r²SCAN predicts that AgCu3Zn4 (P4/mmm) (+1.5% uniaxial strain along [001]) (remark: doubtful: the k-mesh, or the interpolation on it, may be too coarse) has a shortest distance from Ag to its first shell of neighbours of 2.676 Å and a mean transverse strain of -0.657 %.